formula & space group & case & theory & remark & surface energy [J/m²] \\
\hline
FeCo$_{3}$ & P4/mmm, tetragonal & (100) surface, top layer half a layer of Co, then FeCo & r²SCAN & - & 2.71 \\
Ba$_{3}$LaInO$_{6}$ & R$\bar{3}$c, rhombohedral & (12$\bar{3}$2) surface, top layer half a layer of La$_{2}$O$_{2}$, then O, Ba and 2 O & r²SCAN & - & 0.88 \\
SnC2O4 & C2/c & (10-1) surface, ending in O over O and C & r²SCAN+rVV10 & - & 0.22 \\
Pt$_{3}$Sn & P6$_{3}$/mmc, hexagonal & (10$\bar{1}$0) surface, slab thickness = 9.8 Å & LDA (VWN) & doubtful: it includes the strain energy of another functional's geometry & 1.47 \\